Computed values

Y6CoI11 (P-1) by r²SCAN+U+rVV10 → magnetic moment per formula unit 0.00 μB
NbRaO3 (Pm-3m, #221) by r²SCAN+rVV10 → magnetic moment per formula unit 0.00 μB
Co2CaAs2 (I4/mmm, #139) by LDA → magnetic moment per formula unit 1.24 μB
W2VB4 (Immm, #71) by r2SCAN → magnetic moment per formula unit 0.00 μB
PdMg4Sr (Pmma, #51) by r2SCAN → magnetic moment per formula unit 0.00 μB
MgAg2I4 (I-42m, #121) by r²SCAN+rVV10 → magnetic moment per formula unit 0.00 μB
Ge3Te4 (R-3m, #166) by rev-vdW-DF2 → magnetic moment per formula unit 0.00 μB
Mo2N (I41/amd) by optB86b-vdW → magnetic moment per formula unit 0.00 μB
MnBa2O4 (I4/mmm, #139) by HSE06 → magnetic moment per formula unit 0.00 μB
Rh4Sr2B3 (C2, #5) by r2SCAN → magnetic moment per formula unit 0.00 μB
KGdO2 (R-3m) by PBEsol (remark: other calculations of this phase find no net moment) → magnetic moment per formula unit 7.0 μB
RhCo2 (P-3m1, #164) by PBE → magnetic moment per formula unit 4.07 μB
K3(CO3)2 (Pnnm) by r2SCAN → magnetic moment per formula unit 1.00 μB
Zr3TiNbBeB9 (P3m1) by r2SCAN → magnetic moment per formula unit 0.00 μB
SnMgCs2Se4 (I-42m, #121) by r²SCAN+rVV10 → magnetic moment per formula unit 0.00 μB
Zr6Li10S17 (C2/m, #12) by r2SCAN → magnetic moment per formula unit 0.00 μB
ErAgS2 (R-3m, #166) by HSEsol (remark: another spin order may be lower) → magnetic moment per formula unit 3.0 μB
SnPd2Ca (Fm-3m, #225) by r2SCAN → magnetic moment per formula unit 0.00 μB
Ti7C4Bi3 (Immm, #71) by PBEsol (remark: the magnetic order is undecided) → magnetic moment per formula unit 0.32 μB
Ti3Sb (I4/mcm, #140) by r2SCAN (remark: the magnetic order is undecided) → magnetic moment per formula unit 0.00 μB
MoLi2Cl4 (P4/mcc, #124) by r²SCAN+U+rVV10 → magnetic moment per formula unit 0.00 μB
Ta18GdLi17CO35 (Cm, #8) by r2SCAN (remark: the magnetic order is undecided) → magnetic moment per formula unit 7.00 μB
LiTcN2 (I-42d) by r2SCAN → magnetic moment per formula unit 0.00 μB
HgLi4P2 (R3m, #160) by r2SCAN → magnetic moment per formula unit 0.00 μB
NiFe2 (Cmmm, #65) by PBEsol (remark: another spin order may be lower) → magnetic moment per formula unit 5.36 μB
SrNiAlSi2 (P4/nmm) by r2SCAN → magnetic moment per formula unit 0.00 μB
MnKO2 (Pmc21, #26) by r2SCAN → magnetic moment per formula unit 0.00 μB
Cu2Co (P-3m1, #164) by PBE+D2 → magnetic moment per formula unit 1.52 μB
GaMn6CaGe5 (P-6m2, #187) by r2SCAN → magnetic moment per formula unit 0.00 μB
Mn2MoS2Se4 (P3m1) by r2SCAN (remark: another spin order may be lower) → magnetic moment per formula unit 6.00 μB
TcTaHf (Cmcm, #63) by r2SCAN → magnetic moment per formula unit 0.00 μB
TaZrC2 (R-3m, #166) by r2SCAN → magnetic moment per formula unit 0.00 μB